{"compound": "C14 ScFe2", "method": "RPBE", "volume of the unit cell [Å³]": 175.6, "number of formula units Z": 4}
{"compound": "Al2NP", "space_group": "No. 156", "method": "PBEsol", "volume of the unit cell [Å³]": 119.7, "number of formula units Z": 2}
{"compound": "IrS2 (iridium disulfide)", "space_group": "No. 62", "method": "BLYP", "volume of the unit cell [Å³]": 438.0, "number of atoms in the cell": 24}
{"compound": "sillenite bismuth silicon oxide", "method": "r2SCAN", "volume of the unit cell (Z = 2) [Å³]": 1045, "volume per atom [Å³]": 15.83}
{"compound": "Sc3CoAl3SiGe", "space_group": "No. 174", "method": "TM", "volume of the unit cell (9 atoms) [Å³]": 146.8}
{"compound": "Fe3As", "space_group": "Pm-3m", "method": "revTPSS", "volume of the unit cell (4 atoms) [Å³]": 48.58}
{"compound": "cubic perovskite KMgBr3", "method": "r2SCAN+rVV10", "volume of the unit cell (Z = 1) [Å³]": 146.1}
{"compound": "YLuO2H2", "space_group": "No. 115", "method": "r2SCAN", "volume of the unit cell (Z = 2) [Å³]": 141.4}
{"compound": "TlLa3Hf5Se3S10", "space_group": "C2/m", "method": "r2SCAN", "volume of the unit cell (88 atoms) [Å³]": 2160, "volume per atom [Å³]": 24.54}
{"compound": "NaCr2S4", "space_group": "No. 10", "method": "MACE-MPA-0 (machine-learned potential)", "volume of the unit cell [Å³]": 140.6, "number of formula units Z": 1}
{"compound": "Fe2Pd12ZnHg", "space_group": "No. 139", "method": "r2SCAN", "volume of the unit cell (32 atoms) [Å³]": 478.0}
{"compound": "CoSe (cobalt(II) selenide)", "space_group": "No. 194", "method": "PBEsol", "volume of the unit cell (4 atoms) [Å³]": 55.64}
{"compound": "B2NP", "space_group": "No. 187", "method": "GFN1-xTB (tight binding)", "remark": "doubtful: it relaxed to a cell whose proportions differ from the given one's by over 8%", "volume of the unit cell (Z = 1) [Å³]": 46.95}
{"compound": "Cs2NbTe3", "space_group": "No. 63", "method": "r2SCAN+rVV10", "volume of the unit cell [Å³]": 1025, "number of atoms in the cell": 24, "volume per atom [Å³]": 42.69}
{"compound": "KPrGeS4", "space_group": "P21", "method": "r2SCAN+rVV10", "volume of the unit cell (14 atoms) [Å³]": 363.2}
{"compound": "BiInF8", "space_group": "P-1", "method": "HSE06+D3", "volume of the unit cell (40 atoms) [Å³]": 636.4}
{"compound": "BaNd2O4", "space_group": "No. 63", "method": "MACE-MPA-0 (machine-learned potential)", "volume of the unit cell (28 atoms) [Å³]": 503.0}
{"compound": "Ti2CuAl3", "space_group": "No. 8", "method": "EAM (force field)", "volume of the unit cell (Z = 2) [Å³]": 195.3}
{"compound": "CoCuAl2", "space_group": "No. 67", "method": "r2SCAN", "volume of the unit cell (Z = 4) [Å³]": 194.0}
{"compound": "Ti2Cr3Mo", "space_group": "R-3m", "method": "HSE06", "volume of the unit cell (hexagonal axes) [Å³]": 249.9, "number of formula units Z": 3}
{"compound": "Ta4AlW5", "space_group": "P4/mmm", "method": "r2SCAN", "volume of the unit cell [Å³]": 165.3, "number of formula units Z": 1, "volume per atom [Å³]": 16.53}
{"compound": "WOSCl6", "space_group": "No. 1", "method": "rev-vdW-DF2", "volume of the unit cell (9 atoms) [Å³]": 220.7, "volume per atom [Å³]": 24.52}
{"compound": "Ti2W2CN", "space_group": "No. 119", "method": "PBEsol", "volume of the unit cell (12 atoms) [Å³]": 147.1, "volume per atom [Å³]": 12.26}
{"compound": "TlTiTaO6", "space_group": "No. 14", "method": "r2SCAN+U", "volume of the unit cell (Z = 4) [Å³]": 432.0, "volume per atom [Å³]": 12.00}